Computed values

According to r2SCAN+rVV10, C15H12N2OS [P-1] has an electrons per atom (filled shells, N 2p) of 3.5, a band centre from the valence band top (filled shells, N 2p) of -4.29 eV, an electrons per atom (filled shells, S 3p) of 3.8 and a band centre from the valence band top (filled shells, S 3p) of -3.88 eV.
According to DFT-r2SCAN, V6PtIn [Pm-3] has a states at the Fermi level per eV per atom of its element (V 3d) of 1.09, a states at the Fermi level per eV per atom of its element (Pt 5d) of 0.32, a states at the Fermi level per eV per atom of its element (In 5s) of 0.024 and a states at the Fermi level per eV per atom of its element (In 5p) of 0.21.
At the r2SCAN+rVV10 with HSE06 band edges level, the barium self-interstitial (Ba_i) in barium telluride [P63/mmc] (growth conditions most conducive to defect formation) shows a formation energy with Fermi level at valence band top (charge +2) of -0.75 eV.
According to DFT-PBEsol, RuIr [Pmma] has a density of states within about 0.2 eV of the Fermi level of 0.897 states/eV per atom and a mean Fermi velocity of 5.019 10⁵ m/s.
At the r2SCAN+U+rVV10 level, C14H28CoNa2O20 [P-1] shows a bulk modulus of 29 GPa.
At the r2SCAN+rVV10 level, Rb2MgNpS4 [P2/m] shows an energy above hull of 22 meV/atom, a cohesive energy of 4.29 eV/atom, a density of 4.50 g/cm³ and a formation energy with spin-orbit coupling of -1.698 eV/atom.
According to r2SCAN+rVV10, La6CuSe5 [C2/m] has an interband ε2 (0.5 eV) of 48, an interband ε2 (0.75 eV) of 48, an interband ε2 (1 eV) of 37, an interband ε2 (1.25 eV) of 15, an interband ε2 (1.5 eV) of 6.8 and an interband ε2 (2 eV) of 3.2.
According to DFT-r2SCAN, chalcopyrite copper aluminum sulfide [I-42d] has a largest longitudinal e of 0.15 C/m², a largest longitudinal d of 1.4 pC/N, a largest shear d of 2.7 pC/N, a size of hydrostatic d of 0.0 pC/N, a largest longitudinal g of 20.5 mV m/N and a largest thickness coupling k2 of 0.2 %.
According to DFT-r2SCAN, Ca2AlRuO6 [C2/m] has an electrons per atom (filled shells, Al 3p) of 0.6, a band centre from the valence band top (filled shells, Al 3p) of -4.86 eV, an electrons per atom (filled shells, Ru 4d) of 5.6, a band centre from the valence band top (filled shells, Ru 4d) of -4.38 eV, an electrons per atom (filled shells, O 2p) of 5.1 and a band centre from the valence band top (filled shells, O 2p) of -3.01 eV.
At the DFT-HSE06 level, a fluorine monovacancy (V_F) in lanthanum fluorocarbonate [P-62m] (remark: The perfect crystal gains by a distortion that a defect or a carrier set off in another calculation, so it is probably unstable at 0 K, and these numbers are for the undistorted form; From another starting structure this defect rearranged the whole cell, so a lower form exists, its energies are upper limits, and its levels may be wrong) shows a transition level above valence band (+1/0) of 4.95 eV, a transition level below conduction band (+1/0) of 1.89 eV, a transition level above valence band (0/-1) of 5.86 eV and a transition level below conduction band (0/-1) of 0.98 eV.
According to r2SCAN with spin–orbit coupling, HfZrFe4 [F-43m] has a spin magnetisation of 0.96 T.
At the DFT-r2SCAN level, melt-quenched amorphous La2O3-HfO2-ZrO2 (39.7 mol% HfO2 and 7.6 mol% ZrO2, balance La2O3) (remark: a learned potential made the glass) shows a static dielectric constant of 22.2.
At the DFT-r2SCAN level, GdAu2Zn3 [P6/mmm] shows a field gradient Vzz (Gd) of 13.8 ×10²¹ V/m², a field gradient's asymmetry (Gd) of 0.00, a quadrupole coupling size (Gd) of 424 MHz, a highest NQR line (Gd) of 212 MHz, a field gradient Vzz (Zn) of -4.16 ×10²¹ V/m² and a field gradient's asymmetry (Zn) of 1.
According to r2SCAN+rVV10, TlBe2NpCl8 [R-3] has a magnetisation of 0.16 T.
According to r2SCAN with HSE06 band edges, sulfur substituting for oxygen (S_O) in xenotime yttrium orthophosphate [I41/amd] (remark: further charges may be stable) has a zero phonon line (electron capture at charge +2) of 6.28 eV, a relaxation energy (electron capture at charge +2) of 2.93 eV, a mean phonon energy (electron capture at charge +2) of 67 meV, a lower bound on the Huang Rhys factor (electron capture at charge +2) of 43.9, a classical barrier to nonradiative capture (electron capture at charge +2) of 0.96 eV and an emission peak if radiative (electron capture at charge +2) of 3.35 eV.
At the PBEsol with spin–orbit coupling level, Ti3SnC2 MAX phase shows a resistivity at 300 K (a) of 13 μΩ cm and a resistivity at 300 K (c) of 20 μΩ cm.
At the DFT-r2SCAN level, Y2Ni15Ir2 [R-3m] shows a magnetisation of 0.46 T and a spin polarisation at Fermi level of -57 %.
According to DFT-r2SCAN, Sc4PdZn2In [R-3m] has a states at the Fermi level of 0.58 per eV per atom.
At the HSE06 with spin–orbit coupling level, ZnSnSbAs [R3m] shows a undoped Seebeck coefficient (300 K) of -4 μV/K, a undoped Seebeck coefficient (600 K) of -84 μV/K and a undoped Seebeck coefficient (900 K) of -90 μV/K.
According to r2SCAN+rVV10, ordered TiS0.5Se1.5 [Cm] (remark: doubtful: it includes the strain energy of another functional's geometry) has an energy relative to the Pmm2 order of -4.484 meV/atom.
According to DFT-r2SCAN, Li2AgPaSe4 [P2/m] has a nearest neighbours (Li–Se) of 2.67 Å, a nearest neighbours (Pa–Se) of 2.70 Å and a nearest neighbours (Ag–Se) of 2.79 Å.
According to r2SCAN with spin–orbit coupling, ScCrZn4 [F-43m] has an orbital moments (spins along a, Cr) of -0.019 μB.
At the DFT-r2SCAN level, Y6AmO12 [R-3] shows a formation energy of -3.56 eV per atom.
At the DFT-r2SCAN level, a dilute Ga solute in Ir3Si4 [Pnma] (remark: it replaces Si; with a chemical potential of -0.45 eV for the replaced atom) shows a heat of solution from its element of -0.53 eV.
According to DFT-r2SCAN, Pr3Mn4Sn4 [Immm] has a volume of 24.1 Å³ per atom.
At the DFT-r2SCAN level, LiPdIrF6 [P-31c] shows an electron mass (in the ab plane) of 39 m_e.
At the DFT-r2SCAN level, Cs2Al2As2O7 [Imm2] shows a vibrational free energy (50 K) of 66 meV/atom, a vibrational free energy (100 K) of 62 meV/atom, a vibrational free energy (200 K) of 47 meV/atom, a vibrational free energy (298 K) of 25 meV/atom, a vibrational free energy (600 K) of -80 meV/atom and a vibrational free energy (1000 K) of -274 meV/atom.
At the r2SCAN+rVV10 level, Tl3LaAc2Te6 [C2/m] shows a volume of 38.9 Å³ per atom.
At the r2SCAN+rVV10 level, C10H14N2O4Se [P21] shows an electron mass (along b) of 1.6 m_e and an electron mass (along a) of 12 m_e.
At the r2SCAN+rVV10 level, Pna21 CdP2 (010) with a Pnma PbBr2 (001) overlayer shows a work of separation of 0.466 J/m², a shortest distance across of 2.61 Å and an interface dipole of 0.396 eV.
At the HSE06 with spin–orbit coupling level, AgHgSbSe2 [P21/m] shows a undoped Seebeck coefficient with scattering by density of states (300 K) of 504 μV/K, a undoped Seebeck coefficient with scattering by density of states (600 K) of 284 μV/K and a undoped Seebeck coefficient with scattering by density of states (900 K) of 185 μV/K.
In experiments on CoAs3 (Im-3), the band gap is 0.25 eV (thermal gap, approximate). At the HSEsol level, skutterudite cobalt triarsenide shows a computed least direct gap of 0.67 eV.